Computed values

r2SCAN+rVV10 with HSE06 band edges run on trigonal SiO₂ (101̄0) on cubic HfO₂ (110) finished: band offset VBM(SiO₂) − VBM(HfO₂) = -0.0315 eV, band offset CBM(SiO₂) − CBM(HfO₂) = 2.40 eV
r2SCAN+rVV10 with HSE06 band edges run on orthorhombic GdAlO₃ (110) on orthorhombic BeSiN₂ (010) (remark: 4f levels left out) finished: band offset VBM(GdAlO₃) − VBM(BeSiN₂) = -1.95 eV, band offset CBM(GdAlO₃) − CBM(BeSiN₂) = -1.62 eV
r2SCAN+rVV10 with HSE06 band edges run on I4/mmm Ba2ZrS4(001) on F-43m ZnS(110) finished: band offset VBM(Ba₂ZrS₄) − VBM(ZnS) = 0.138 eV, band offset CBM(Ba₂ZrS₄) − CBM(ZnS) = -1.90 eV
r2SCAN+rVV10 with HSE06 band edges run on cubic ScF₃ (110) on rhombohedral RhF₃ (101̄4) finished: band offset VBM(ScF₃) − VBM(RhF₃) = -2.84 eV, band offset CBM(ScF₃) − CBM(RhF₃) = 2.75 eV
r2SCAN+rVV10 with HSE06 band edges run on cubic RbCl (100) on cubic RuSi (100) finished: band offset VBM(RbCl) − VBM(RuSi) = -3.87 eV, band offset CBM(RbCl) − CBM(RuSi) = 1.73 eV
r2SCAN+rVV10 with HSE06 band edges run on rhombohedral BiAlO₃ (112̄0) on cubic MgSc₂S₄ (110) finished: band offset VBM(BiAlO₃) − VBM(MgSc₂S₄) = -0.76 eV
r2SCAN+rVV10 with HSE06 band edges run on monoclinic Cu₂SiSe₃ (010) on cubic Dy₂O₃ (110) (remark: 4f levels left out) finished: band offset VBM(Cu₂SiSe₃) − VBM(Dy₂O₃) = 3.31 eV, band offset CBM(Cu₂SiSe₃) − CBM(Dy₂O₃) = -0.77 eV
r2SCAN+rVV10 with HSE06 band edges run on tetragonal CuInTe₂ (110) on cubic AlSb (110) finished: band offset VBM(CuInTe₂) − VBM(AlSb) = 0.04 eV